Simulation summary

compound & space group & functional & result \\
\hline
CaBeSi$_2$O$_6$ & C2/c & DFT (r2SCAN) & electron effective mass for density of states calculations 0.53 m₀; N$_c$ at 300 K 9.6e+18 per cm³; energy separation between the two lowest conduction bands 1.64 eV; hole effective mass m$_h$* 3.5 m₀; hole density-of-states effective mass 5.5 m₀; hole effective density of states (Nv) at 300 K 3.3e+20 per cm³ \\
LiPaNpO$_6$ & P$\bar{3}$1c & DFT (r2SCAN) & electron effective mass for density of states calculations 28 m₀; N$_c$ at 300 K 3.8e+21 per cm³; splitting between the lowest CB and the next like-spin CB 0.00 eV; hole density-of-states effective mass 41 m₀; hole effective density of states (Nv) at 300 K 6.5e+21 per cm³; splitting between the top valence band and the next same-spin band 0.21 eV \\
Mn(PO$_4$)F & P2$_1$/c & r2SCAN+U & electron effective mass for density of states calculations 2.3 m₀; N$_c$ at 300 K 8.8e+19 per cm³; splitting between the lowest CB and the next like-spin CB 0.00 eV; energy offset to the CBM of the other spin channel 1.47 eV; hole effective mass m$_h$* 8.7 m₀; hole density-of-states effective mass 7.6 m₀ \\
BaPuCl$_6$ & R$\bar{3}$ & r2SCAN+rVV10 & electron effective mass for density of states calculations 9.5 m₀; N$_c$ at 300 K 7.4e+20 per cm³; splitting between the lowest CB and the next like-spin CB 0.32 eV; energy offset to the CBM of the other spin channel 1.04 eV; hole effective mass m$_h$* 10 m₀; hole density-of-states effective mass 6.4 m₀ \\
EuAl$_2$As$_2$O$_7$ & R32 & DFT (r2SCAN) & electron effective mass for density of states calculations 3.2 m₀; N$_c$ at 300 K 1.4e+20 per cm³; splitting between the lowest CB and the next like-spin CB 0.80 eV; energy offset to the CBM of the other spin channel 0.06 eV; splitting between the top valence band and the next same-spin band 0.00 eV \\
CsYCdS$_3$ & Cmcm & r2SCAN+rVV10 & electron effective mass for density of states calculations 0.97 m₀; N$_c$ at 300 K 2.4e+19 per cm³; energy separation between the two lowest conduction bands 0.17 eV; hole effective mass m$_h$* 1.7 m₀; hole density-of-states effective mass 3.0 m₀; hole effective density of states (Nv) at 300 K 1.3e+20 per cm³ \\
LuIn(BO$_3$)$_2$ & R$\bar{3}$ & DFT (r2SCAN) & electron effective mass for density of states calculations 0.57 m₀; N$_c$ at 300 K 1.1e+19 per cm³; energy separation between the two lowest conduction bands 2.52 eV; hole effective mass m$_h$* 1.7 m₀; hole density-of-states effective mass 4.5 m₀; hole effective density of states (Nv) at 300 K 2.4e+20 per cm³ \\
Tl₂ThF₆ & P6̄2m, #189 & DFT (r2SCAN) & electron effective mass for density of states calculations 0.74 m₀; N$_c$ at 300 K 1.6e+19 per cm³; energy separation between the two lowest conduction bands 1.42 eV; hole effective mass m$_h$* 2.5 m₀; hole density-of-states effective mass 6.4 m₀; hole effective density of states (Nv) at 300 K 4.1e+20 per cm³ \\
MnOsSb$_2$O$_6$ & P2$_1$/c & r2SCAN+U & electron effective mass for density of states calculations 3.0 m₀; N$_c$ at 300 K 1.3e+20 per cm³; splitting between the lowest CB and the next like-spin CB 0.00 eV; energy offset to the CBM of the other spin channel 1.39 eV; hole effective mass m$_h$* 1.7 m₀; hole density-of-states effective mass 1.9 m₀ \\
TlSeS2 & P1 & r2SCAN+rVV10 & electron effective mass for density of states calculations 0.66 m₀; N$_c$ at 300 K 1.3e+19 per cm³; energy separation between the two lowest conduction bands 1.08 eV; hole effective mass m$_h$* 1.0 m₀; hole density-of-states effective mass 1.1 m₀; hole effective density of states (Nv) at 300 K 3e+19 per cm³ \\
K$_5$CoPoO$_2$ & P4/mmm & r2SCAN+rVV10 & electron effective mass for density of states calculations 1.4 m₀; N$_c$ at 300 K 4e+19 per cm³; splitting between the lowest CB and the next like-spin CB 0.00 eV; hole effective mass m$_h$* 23 m₀; hole density-of-states effective mass 11 m₀; hole effective density of states (Nv) at 300 K 9.3e+20 per cm³ \\
BaMoTeO5F2 & P21/c & DFT (r2SCAN) & electron effective mass for density of states calculations 5.3 m₀; N$_c$ at 300 K 3e+20 per cm³; energy separation between the two lowest conduction bands 0.00 eV; hole effective mass m$_h$* 2.2 m₀; hole density-of-states effective mass 2.5 m₀; hole effective density of states (Nv) at 300 K 9.8e+19 per cm³ \\